DFT results

Calculations on Sr4Te3Se (space group P2/c, No. 13) with HSE06 yield an optical permittivity ε_opt of 5.15, a refraction index of 2.27, a refractive index anisotropy (Δn) of 0.002, a reflectance in the transparent region below the gap of 0.151 and a high-frequency polarizability α_∞ of 39.2 Å³ per formula unit. With HSE06, we obtain for Mn2WO5 (space group C2/c) an optical permittivity ε_opt of 4.99, a refraction index of 2.23, a refractive index anisotropy (Δn) of 0.103, a reflectance in the transparent region below the gap of 0.146 and a high-frequency polarizability α_∞ of 12.9 Å³ per formula unit. When FePO4 (phase not stated) is measured, the refractive index is 1.75 (at 589 nm, middle principal value). Calculations on CrVO4-type ferric phosphate with PBEsol+U yield an optical permittivity ε_opt of 4.75, an ionic part of the relative permittivity of 9.95, a refraction index of 2.18, a refractive index anisotropy (Δn) of 0.215, a reflectance in the transparent region below the gap of 0.138 and a high-frequency polarizability α_∞ of 8.65 Å³ per formula unit. Calculations on LuCuO2 (space group P6_3/mmc, No. 194) with r2SCAN yield an optical permittivity ε_opt of 4.80, an ionic part of the relative permittivity of 5.70, a refraction index of 2.19, a refractive index anisotropy (Δn) of 0.176, a reflectance in the transparent region below the gap of 0.139 and a high-frequency polarizability α_∞ of 7.72 Å³ per formula unit.